DFT results

1. ordered AlSb0.25As0.75 in P-43m: r2SCAN RMS displacement per Cartesian direction of Al atoms at 0 K 5.2 pm, RMS displacement per Cartesian direction of Al atoms at 300 K 9.3 pm, RMS displacement per Cartesian direction of As atoms at 0 K 4.1 pm, RMS displacement per Cartesian direction of As atoms at 300 K 8.7 pm, RMS displacement per Cartesian direction of Sb atoms at 0 K 3.8 pm, RMS displacement per Cartesian direction of Sb atoms at 300 K 8.8 pm